Compound	Space group	Method	Unit cell volume (hexagonal axes) [Å³]	Number of atoms in the cell	Volume per atom [Å³]
rhombohedral Zr2V3Fe	R-3m	GGA-PBE	286.4	18	15.91